First-principles data

According to r2SCAN meta-GGA, Eu2Zn2As3 [#12] has a magnetic moment of 1.99 μB/atom.
According to r2SCAN meta-GGA, L21 Ni2MnSn has a magnetic moment of 1.10 μB/atom. Experiment gives it a saturation moment per atom of 1.05 μB (L21, spontaneous magnetisation at 4.2 or 5 K).